DFT results

## LiNO3·H2O (P1), wavelength: 532
crystal optics for second-harmonic generation (r2SCAN's bands, shifted to HSE06's gap) results
birefringence value (Δn) at λ = 532 nm: 0.184
short-wavelength phase-matching limit of the SHG output: 228 nm